Simulation summary

With PET-OMAD-S (machine-learned potential), we obtain for trigonal VSiC2 in P3m1, no. 156 a cell volume V of 86.63 Å³ and a number of formula units Z of 2.

Calculations on rhombohedral silver gallium telluride (AgGaTe2) in R-3m, no. 166 with HSE06 yield a unit-cell volume (hexagonal axes) of 296.6 Å³ and a number of formula units Z of 3.

With PBEsol, we obtain for orthorhombic Ta3NbAu6 in Amm2, no. 38 a unit-cell volume of 340.2 Å³, a number of atoms in the cell of 20 and a volume per atom of 17.01 Å³.

With HSE06, we obtain for rhombohedral Y2In2AlN5 in R-3m, no. 166 a volume of the conventional unit cell (hexagonal axes, 30 atoms) of 372.5 Å³.

With LDA, we obtain for rhombohedral Cd2SSe in R3m, no. 160 a unit-cell volume (hexagonal axes) of 308.3 Å³, a number of atoms in the cell of 12 and a volume per atom of 25.69 Å³.

Calculations on tetragonal Li2CdSnSe4 in I-42m, no. 121 with r2SCAN yield a unit cell volume of 418.1 Å³ and a number of atoms in the cell of 16.

With PBEsol, we obtain for UAu2Ge2 in I4/mmm (remark: not the ground state) a unit cell volume (Z = 2) of 191.1 Å³.

With PBEsol, we obtain for InAl2GaAs2Sb2 in Cm a unit cell volume of 433.1 Å³ and a number of formula units Z of 2.

With r2SCAN+U, we obtain for triclinic SrZnMn(PO4)2 in P-1, no. 2 a cell volume V of 317.5 Å³, a number of atoms in the cell of 26 and a volume per atom of 12.21 Å³.

With r2SCAN, we obtain for triclinic Ca6Pd3PtO12 in P-1, no. 2 a unit cell volume of 279.2 Å³ and a number of formula units Z of 1.

Calculations on Th4N4I3Br in I4mm with vdW-DF-cx yield a unit cell volume of 591.0 Å³ and a number of atoms in the cell of 24.

Calculations on CaFe2Ge2 in C2/m with PBE yield a conventional cell volume of 168.7 Å³ and a number of formula units Z of 2.